Calculated properties

compound	space group	theory	remark	result
Na17CaMg18RhBi17	Pmm2	r2SCAN+rVV10	-	volume of the conventional unit cell (54 atoms) 1521 Å³
WO2	I41/amd	DFT-r2SCAN	-	volume of the conventional unit cell 130.0 Å³; number of formula units Z 4
Ti2NiPtGe2 (titanium nickel platinum germanide)	P-4m2	vdW-DF3-opt2	-	volume of the conventional unit cell (Z = 1) 96.98 Å³; volume per atom 16.16 Å³
Ca2BiTaO6 (calcium bismuth tantalum oxide)	P21/c	SevenNet-l3i5 (machine-learned potential)	-	volume of the conventional unit cell 284.3 Å³; number of formula units Z 2; volume per atom 14.22 Å³
intermetallic MoNi2Ga	P4/mmm	DFT-PBEsol	-	volume of the conventional unit cell (Z = 1) 48.99 Å³; volume per atom 12.25 Å³
La6Bi3PSe2	C2/m	DFT-PBEsol	-	volume of the conventional unit cell 743.8 Å³; number of atoms in the cell 24
SiS2 (silicon(IV) sulfide)	P42/nmc	DFT (LDA)	-	volume of the conventional unit cell (Z = 2) 118.8 Å³
Ta5H3 (tantalum hydride)	P1	DFT-r2SCAN	-	volume of the conventional unit cell 97.76 Å³; number of atoms in the cell 8
L12 Pt3Sn	Pm-3m	HISS	-	volume of the conventional unit cell (4 atoms) 63.96 Å³
LiBeVO4 (lithium beryllium vanadium oxide)	I-4	DFT-r2SCAN	-	volume of the conventional unit cell (Z = 2) 154.0 Å³
Fe6Ga2Al	P-3m1	DFT-r2SCAN	-	volume of the conventional unit cell 111.1 Å³; number of formula units Z 1; volume per atom 12.35 Å³
intermetallic Hf3PtCu2	P4/mmm	DFT-r2SCAN	-	volume of the conventional unit cell (Z = 1) 103.0 Å³
Ti10Ga3Sb3	P-62m	DFT-r2SCAN	-	volume of the conventional unit cell (16 atoms) 280.6 Å³; volume per atom 17.54 Å³
zinc-blende cadmium(II) selenide	F-43m	MACE-MPA-0 (machine-learned potential)	-	volume of the conventional unit cell 242.4 Å³; number of formula units Z 4
Na2H2OS	Pm	DFT-PBEsol	-	volume of the conventional unit cell 83.82 Å³; number of formula units Z 1; volume per atom 13.97 Å³
LuBi7Zn16V8O48	P1	HSEsol	-	volume of the conventional unit cell (Z = 1) 1007 Å³; volume per atom 12.59 Å³
InAs (indium monoarsenide)	-	DFT (LDA)	-	volume of the conventional unit cell 219.0 Å³; number of atoms in the cell 8; volume per atom 27.37 Å³
CuAl2SbO6	Pna21	r2SCAN+rVV10	-	volume of the conventional unit cell (Z = 4) 416.8 Å³; volume per atom 10.42 Å³
Hf2NbN3	Cmcm	PET-OMAD-S (machine-learned potential)	-	volume of the conventional unit cell (24 atoms) 266.7 Å³
Ba2Sr2MnFeTaWO12	P-4	DFT-r2SCAN	-	volume of the conventional unit cell (20 atoms) 262.4 Å³
LaCoSi	P4/nmm	MACE-MPA-0 (machine-learned potential)	-	volume of the conventional unit cell 119.1 Å³; number of atoms in the cell 6
Ru2NiPdSi2 (ruthenium nickel palladium silicide)	P4/mmm	SevenNet-l3i5 (machine-learned potential)	-	volume of the conventional unit cell 79.59 Å³; number of formula units Z 1; volume per atom 13.26 Å³
In2Ga2P2SbAs	Pm	DFT-r2SCAN	-	volume of the conventional unit cell 204.9 Å³; number of atoms in the cell 8; volume per atom 25.61 Å³
Ti4W3IrSi8 (titanium tungsten iridium silicide)	Pm	DFT-r2SCAN	-	volume of the conventional unit cell 228.3 Å³; number of formula units Z 1
SrZn2P2 (strontium zinc phosphide)	P-3m1	DFT-r2SCAN	-	volume of the conventional unit cell (Z = 1) 102.3 Å³; volume per atom 20.47 Å³
intermetallic Zr4Zn3AgIn4	Imm2	DFT-r2SCAN	-	volume of the conventional unit cell 474.1 Å³; number of atoms in the cell 24
NiAgAl2	R3m	EAM (force field)	doubtful: it relaxed to a cell whose proportions differ from the given one's by over 8%	volume of the conventional unit cell (hexagonal axes, 12 atoms) 186.1 Å³; volume per atom 15.51 Å³
GaAsO4 (gallium(III) arsenate)	C2221	SevenNet-l3i5+D3(BJ) (machine-learned potential)	-	volume of the conventional unit cell (24 atoms) 349.7 Å³; volume per atom 14.57 Å³
intermetallic LaZn3	P63/mmc	PET-MAD-S 1.6 (machine-learned potential)	-	volume of the conventional unit cell 167.4 Å³; number of formula units Z 2
V2CoNiSi8 (vanadium cobalt nickel silicide)	R3m	DFT-PBE	-	volume of the conventional unit cell (hexagonal axes, Z = 3) 507.5 Å³
La2Ni4CoSi3 (lanthanum nickel cobalt silicide)	P-4m2	SevenNet-l3i5 (machine-learned potential)	-	volume of the conventional unit cell (Z = 1) 159.3 Å³; volume per atom 15.93 Å³
KCu2ClF5	Cc	r2SCAN+rVV10	-	volume of the conventional unit cell (Z = 4) 568.4 Å³